According to anisotropic Eliashberg theory in PBEsol, tetragonal Nb3 Si2 [P4/mbm] has an anisotropic Eliashberg Tc of 5.4 K.